According to r2SCAN, YFe4P12 in Im-3 has a states at the Fermi level per eV per atom of its element (Y 4d) of 0.066, a states at the Fermi level per eV per atom of its element (Fe 3d) of 0.72 and a states at the Fermi level per eV per atom of its element (P 3p) of 0.23.
At the r²SCAN+rVV10 level, a lanthanum tristannide (110)/rhombohedral molybdenum disulfide (0001) junction (remark: this method failed a lab check: work of separation) shows a work of separation of 0.73 J/m².
At the r²SCAN+rVV10 level, praseodymium bromide (PrBr3) in No. 176 shows an electron mass (in the ab plane) of 1.4 m_e and an electron mass (along c) of 1.1 m_e.
According to r2SCAN, phi-Mn3Al10 has a log moment slope with log volume of 1.70 and a hydrostatic bulk modulus of 101 GPa.
According to r2SCAN, Na5AgP2 in No. 31 has a net magnetic moment of 0.00 μB per atom.
According to HSE06, lithium replacing gallium adjacent to calcium replacing gallium in β-gallium oxide has a net spin moment (charge 0) of 1 μB, a net spin moment (charge -1) of 0 μB, a net spin moment (charge -2) of 1 μB and a net spin moment (charge -3) of 0 μB.
According to HSE06, K2MnBr2F2 in I4/mmm has a computed band gap of 5.20 eV.
According to r2SCAN, Tb3Ni6Al2 in No. 229 has a shear modulus of 54 GPa and a Young's modulus of 139 GPa.
At the r²SCAN+rVV10 level, a Mo3Ga (111)/dimolybdenum carbide (101) junction shows a work of separation of 5.30 J/m², a shortest distance across of 2.10 Å and a contact potential of 0.00220 eV.
At the r²SCAN+rVV10 level, C8H24Ge2InP in No. 2 shows a mean electron effective mass of 0.53 electron masses.
According to r²SCAN+rVV10, Cs2CuHgBr6 in I4/mmm has an energy above hull of 0.0 meV/atom, a cohesive energy of 2.69 eV/atom, a density of 5.16 g/cm³ and a formation energy with spin-orbit coupling of -1.154 eV/atom.
At the r²SCAN+rVV10 level, Re2TeSe2S in No. 2 shows a computed least direct gap of 1.17 eV and a computed band gap with spin-orbit coupling of 0.91 eV.